Calculated properties

SrCuSi in I41md was studied in r2SCAN+SOC, where its formation energy equals -0.4 eV atom⁻¹.
Within DFT (r2SCAN), the 4f core orbital of mercury in rhombohedral Hg5STe4 in No. 160 (reference: mercury, in space group 166) is found to have a binding energy EB (EF = 0) of 99.94 eV, a binding energy shift ΔEB of 0.04 eV, a ΔBE (initial-state contribution) of -0.28 eV and a final-state contribution to the CLS of 0.32 eV.
The Ni(Ag) defect in orthorhombic AgK2Sb in No. 63 was studied in r2SCAN+rVV10 with HSE06 band edges, where its (1+/0) thermodynamic transition level above the valence band edge equals 0.34 eV, its donor ionization energy (1+/0) equals 1.35 eV, its acceptor ionization energy (0/1-) equals 1.50 eV and its (0/1-) thermodynamic transition level below the conduction band edge equals 0.20 eV.
Within DFT (r2SCAN), NdNi2Ge2 in I4/mmm (remark: metallic, and in good metals electrons carry most of the heat) is found to have a B/G of 2.25, a longitudinal sound velocity of 4.91 km/s, a speed of sound (transverse waves) of 2.59 km/s, an average elastic wave velocity vm of 2.90 km/s, a Debye temperature θD of 338 K and a minimum lattice thermal conductivity κ_min of 0.86 W m⁻¹ K⁻¹.
Within r2SCAN+SOC, C15 Laves phase BaPd2 in No. 227 (remark: The undoped crystal's own electrons and holes change the coefficient by 10 μV/K or more up to 10²⁰ per cm³ at 300 K, up to 10²⁰ at 600 K and up to 10²¹ at 900 K, and the second set's often at heavier doping and lower temperature too. Those values, of which some even have their sign reversed, hang on the overlap, and on giving electrons and holes the same relaxation time. HSE06 gives these bands no gap) is found to have an intrinsic Seebeck coefficient at 300 K with DOS scattering of 44 μV K⁻¹, an intrinsic Seebeck coefficient at 600 K with DOS scattering of 76 μV K⁻¹ and an intrinsic Seebeck coefficient at 900 K with DOS scattering of 72 μV K⁻¹.
Within DFT (r2SCAN), rhombohedral BaFNSr in No. 160 is found to have an incompressibility of 51 GPa.
Ti2TaGe2 in P4/mbm was studied in PET-OMAD-S (machine-learned potential), where its VRH shear modulus G equals 90.42 GPa, its modulus of elasticity (Hill average) equals 226.3 GPa, its elastic tensor component C11 equals 289.1 GPa, its elastic tensor component C12 equals 108.8 GPa, its elastic tensor component C13 equals 94.72 GPa and its elastic tensor component C33 equals 210.9 GPa.
orthorhombic AuLaSi3Y in No. 69 was studied in DFT (r2SCAN), where its average DOS within approximately ±0.4 eV of the Fermi level equals 0.328 states/eV per atom.